* Na3Y2MnSe6 in C2/m: r²SCAN product of resistivity and electron mean free path along the least favourable axis 557 ×10⁻¹⁶ Ω m², charge-current spin polarization P_j 100 %